DFT results

KTl2Bi (space group Fm-3m) by r2SCAN+rVV10 → magnetic moment 0.00 μB/formula unit
CdIn2GeN4 (space group I-42m) by r2SCAN+rVV10 → magnetic moment 0.00 μB per formula unit
Tl2OsCl2F4 (space group C2/m) by r2SCAN → total magnetic moment per formula unit 0.00 μB
LaCu2Si2 (space group I4/mmm) by r2SCAN+rVV10 → total magnetic moment per formula unit 0.00 μB
InVO4 (space group C2/c) by r2SCAN → total moment μ_tot 0.00 μB per formula unit
PtFe5 (space group Cmmm) by LDA (VWN) → net magnetic moment 13.68 μB/formula unit
Zn7O6S (space group R3) by r2SCAN → magnetic moment 0.00 μB/formula unit
AgAl3As2Te2 (space group P-4m2) by r2SCAN → total magnetic moment 0.00 μB per formula unit
LiCo4Mn5Si10N20 (space group I-4) by r2SCAN → net moment per formula unit 12.0 μB
PtSiS (space group P2_13) by PBEsol → magnetic moment 0.00 μB/formula unit
Ba2Sc2(B2O5)(BO3)2 (space group C2/c) by r2SCAN → magnetic moment 0.00 μB/formula unit
Heusler Ru2FeSi by r2SCAN → total spin moment 4.1 μB/formula unit
Cs2LiEuI6 (space group Fm-3m) by r2SCAN+rVV10 → net moment per formula unit 6.02 μB
NaZr2AsTe2 (space group R-3m) by LDA → magnetic moment per formula unit 0.00 μB
TaNbAs (space group Pnma) by PBE → total magnetic moment 0.00 μB/formula unit
Ba7CrTi20O36 (space group P1) by r2SCAN+U (remark: the magnetic order is undecided) → net magnetic moment 0.00 μB/formula unit
Fe4BeSi2B (space group I4/mcm) by r2SCAN → magnetic moment 0.00 μB/formula unit
Sr2La2Sc2GeSiO12 (space group R3) by r2SCAN → total spin moment per formula unit 0.00 μB
HgO2 (space group Pbca) by HSE06 → total spin moment per formula unit 0.00 μB
rock-salt GdN by HSE06+D3 → net magnetic moment 7.0 μB/formula unit
Co5Pt4 (space group Cmcm) by r2SCAN → magnetic moment 11.51 μB/formula unit
K3AuSO4 (space group P-43m) by r2SCAN+rVV10 → total magnetic moment 0.00 μB per formula unit
BiZn16Al15O16N16 (space group Cm) by r2SCANh → total spin moment 0.00 μB/formula unit
MgCo2Zn (space group I4/mmm) by r2SCAN (remark: the magnetic order is undecided) → magnetic moment per formula unit 2.7 μB